| crystal | space group | theory | remark | result |
|---|---|---|---|---|
| Ba₂PBr | Fd3̄m, #227 | r²SCAN+rVV10 | - | cell volume (64 atoms) 2351 Å³ |
| SrSc2TiS6 | P-31m | DFT (r2SCAN) | - | unit cell volume 249.6 Å³; number of atoms in the cell 10 |
| titanium(II) chloride | R3m, #160 | r²SCAN+D3(BJ) | - | cell volume V (hexagonal axes, 9 atoms) 170.7 Å³; volume per atom 18.97 Å³ |
| CaB₂S₄ | I4/m, #87 | PET-MAD-S 1.6 (machine-learned potential) | - | volume of the unit cell (Z = 2) 262.6 Å³ |
| Sr₂LuNbO₆ | C2/m, #12 | DFT-PBEsol | - | unit cell volume 273.1 Å³; number of formula units Z 2; volume per atom 13.65 Å³ |
| diarsenic trisulfide | Fd3̄m, #227 | r²SCAN+rVV10 | - | volume of the unit cell (80 atoms) 2555 Å³ |
| Co₄B₃ | C2/c, #15 | DFT-PBE | - | volume of the unit cell 231.9 Å³; number of formula units Z 4 |
| GeSi₄ | C2/m, #12 | GFN1-xTB (tight binding) | - | volume of the unit cell 449.1 Å³; number of atoms in the cell 20 |
| CdHgSSe | P3m1, #156 | DFT (r2SCAN) | - | volume of the conventional unit cell (4 atoms) 110.2 Å³ |
| TiO2-II | Pbcn | rigid-ion Morse (force field) | - | unit cell volume 124.9 Å³; number of atoms in the cell 12 |
| PbHfO₂S | P4/mmm, #123 | DFT-PBE | - | unit cell volume 88.57 Å³; number of formula units Z 1; volume per atom 17.71 Å³ |
| tetragonal yttrium disilicide | - | DFT-PBEsol | - | unit cell volume 224.5 Å³; number of formula units Z 4 |
| CuZnSn₂O₆ | R3, #146 | DFT (r2SCAN) | - | unit cell volume (hexagonal axes, Z = 3) 340.0 Å³; volume per atom 11.33 Å³ |
| Sn₃PbSeS₃ | Pm3̄m, #221 | DFT (r2SCAN) | - | volume of the unit cell 206.0 Å³; number of formula units Z 1 |
| VWC2 | Pmm2 | DFT (r2SCAN) | - | cell volume 39.55 Å³; number of formula units Z 1; volume per atom 9.887 Å³ |
| indium metal | Im3̄m, #229 | DFT (r2SCAN) | - | unit cell volume (2 atoms) 53.27 Å³ |
| Mg2Pd4AuTe | R-3m | DFT (r2SCAN) | - | unit-cell volume (hexagonal axes) 401.0 Å³; number of formula units Z 3; volume per atom 16.71 Å³ |
| Fe₃Al₄ | C2/m, #12 | DFT-PBEsol | - | cell volume 183.9 Å³; number of formula units Z 2 |
| kesterite-type copper zinc tin sulphide | - | DFT (r2SCAN) | - | unit cell volume (16 atoms) 317.3 Å³; volume per atom 19.83 Å³ |
| Zr₂FePt₃ | R3̄m, #166 | DFT-PBEsol | doubtful | unit cell volume (hexagonal axes, Z = 3) 290.1 Å³ |
| Zr₂Au | I4/mcm, #140 | DFT-PBEsol | - | unit-cell volume (Z = 4) 246.6 Å³ |
| La₄Bi₂Te | I4/mmm, #139 | DFT-PBEsol | - | unit cell volume 936.9 Å³; number of atoms in the cell 28 |
| URh₂Si₂ | P4/nmm, #129 | DFT (LDA) | - | unit cell volume (Z = 2) 156.8 Å³; volume per atom 15.68 Å³ |
| Ge4SSeTe2 | Pm | DFT (LDA) | - | cell volume (8 atoms) 188.7 Å³; volume per atom 23.58 Å³ |
| silver chromium diselenide | P6₃mc, #186 | BEEF-vdW | - | cell volume V (Z = 2) 177.6 Å³; volume per atom 22.20 Å³ |
| cubic zinc monoselenide | - | PET-MAD-S 1.6+D3(BJ) (machine-learned potential) | - | unit cell volume 178.8 Å³; number of formula units Z 4; volume per atom 22.34 Å³ |
| SrAs2 | I4/mmm | r²SCAN+rVV10 | - | cell volume V (6 atoms) 158.9 Å³ |
| Hf3TaC4 | Pm-3m | DFT (r2SCAN) | - | volume of the conventional unit cell (Z = 1) 96.32 Å³ |
| MgCd₃Se₄ | P4̄3m, #215 | r²SCAN+rVV10 | - | unit cell volume 222.2 Å³; number of formula units Z 1 |
| half-Heusler NaCdAs | - | r²SCAN+D3(BJ) | - | volume of the unit cell 274.4 Å³; number of atoms in the cell 12; volume per atom 22.87 Å³ |
| HfNi₂Al₅ | I4/mmm, #139 | DFT (r2SCAN) | - | cell volume 228.0 Å³; number of formula units Z 2; volume per atom 14.25 Å³ |
| half-Heusler LiInSn | - | DFT (r2SCAN) | - | cell volume V (Z = 4) 302.5 Å³ |